Crystal & Space group & Case & Functional & Remark & Highest optical phonon frequency at Γ [1/cm] \\
\hline
ZnCd3Te4 & R3m & - & PET-OMAD-S+D3(BJ) (machine-learned potential) & without LO-TO splitting & 193 \\
AgF$_2$H & P6$_3$/mmc & under +3% shear between [1$\bar{1}$00] and [0001] & GGA-PBEsol & without LO-TO splitting & 2131 \\
SiTe & Cmc21 & - & PET-OMAD-S+D3(BJ) (machine-learned potential) & doubtful: it relaxed to a cell whose proportions differ from the given one's by over 8%; without LO-TO splitting & 522 \\
HfSnS$_4$ & P3m1 & +1.5% axial strain in the [1$\bar{1}$00] direction & r2SCAN+D3(BJ) & without LO-TO splitting & 356 \\
elpasolite Rb$_2$NaCrF$_6$ & - & - & r2SCAN+U & without LO-TO splitting & 536 \\
ZnScPdNi & F$\bar{4}$3m & - & PET-OMat-S (machine-learned potential) & without LO-TO splitting & 239 \\
CrN$_2$ & P$\bar{6}$m2 & - & r²SCAN & without LO-TO splitting & 1157 \\
PtAu & R$\bar{3}$m & - & HSE06 & without LO-TO splitting & 166 \\